Calculated properties

* CCl₃F₃Pb (space group C2/m): HSE06+D3 density 3.106 g/cm³, mean distance to the nearest neighbour 1.849 Å, lattice constant a 13.06 Å, lattice constant b 9.138 Å, lattice constant c 6.857 Å, β of the conventional cell 91.16 °
* Mg₄FeO₅ (space group P1̄): r²SCAN+U elastic constant (C45) -2.2 GPa, elastic constant (C46) 3.2 GPa, elastic constant (C56) -8.5 GPa
* Ba2YGaTe5 (space group Cmc21), at 300 K: r²SCAN+rVV10 frequency below which heat is carried (50%) 31 cm-1, frequency below which heat is carried (90%) 77 cm-1
* Ni₂Sb₃As (space group Pm): DFT-r2SCAN electrons per atom (filled shells, As 4s) 1.8, band centre from the Fermi level (filled shells, As 4s) -11.07 eV, electrons per atom (filled shells, As 4p) 3.6, band centre from the Fermi level (filled shells, As 4p) -3.44 eV